Q: What does DFT-r2SCAN give for LiAlB2O5 [C2/c]?
A: The unit cell volume is 805.7 Å³, the number of formula units Z is 8 and the volume per atom is 11.19 Å³.

Task: estimate the DFT-r2SCAN result for Cu2CoSe4 [C2/m].
Answer: unit cell volume 238.3 Å³ and number of formula units Z 2

Q: What does DFT-r2SCAN give for Ru₂TeSe₃ [R3̄, #148]?
A: The unit cell volume (hexagonal axes) is 684.4 Å³, the number of formula units Z is 6 and the volume per atom is 19.01 Å³.

Q: What does DFT-PBEsol give for Ca₂AuAg [P4/mmm, #123]?
A: The unit cell volume (4 atoms) is 93.46 Å³ and the volume per atom is 23.37 Å³.

Task: estimate the DFT-HSE06 result for MnIr8 [I4/mmm].
Answer: volume of the unit cell (Z = 2) 252.5 Å³

Task: estimate the r²SCAN+rVV10 result for C₄H₆CdClN₂O₄P [P1̄, #2].
Answer: volume of the unit cell (Z = 2) 407.7 Å³

Q: What does PET-OMAD-S (machine-learned potential) give for zinc aluminate spinel [Fd3̄m, #227]?
A: The unit cell volume (Z = 8) is 530.8 Å³ and the volume per atom is 9.479 Å³.

Q: What does DFT-r2SCAN give for Li₂BeB [R3m, #160]?
A: The unit cell volume (hexagonal axes) is 128.3 Å³ and the number of formula units Z is 3.

Task: estimate the r²SCAN+rVV10 result for Ge₂S₃ [R3̄, #148].
Answer: cell volume V (hexagonal axes) 637.3 Å³ and number of atoms in the cell 30

Q: What does DFT-r2SCAN give for PtZnSi [Pnma, #62]?
A: The volume of the conventional unit cell is 189.6 Å³, the number of atoms in the cell is 12 and the volume per atom is 15.80 Å³.

Q: What does PET-OMAD-S (machine-learned potential) give for CaInPd₂ [P4/mmm, #123]?
A: The unit-cell volume (Z = 1) is 73.58 Å³.

Q: What does DFT-PBEsol give for InGaNSb [P3m1, #156]?
A: The unit cell volume (4 atoms) is 85.36 Å³.

Task: estimate the DFT-r2SCAN result for Gd₄Hf₃O₁₂ [P1̄, #2].
Answer: volume of the unit cell (Z = 2) 510.3 Å³

Q: What does DFT-r2SCAN give for GaTi₃N₂ [P6₃/mmc, #194]?
A: The conventional cell volume (12 atoms) is 141.0 Å³ and the volume per atom is 11.75 Å³.

Task: estimate the DFT-r2SCAN result for ScHf₆N₉ [C2/m, #12].
Answer: volume of the unit cell 378.6 Å³ and number of formula units Z 2

Q: What does DFT-r2SCAN give for Rh₆In₅Ga [Cmmm, #65]?
A: The unit cell volume (Z = 2) is 383.8 Å³.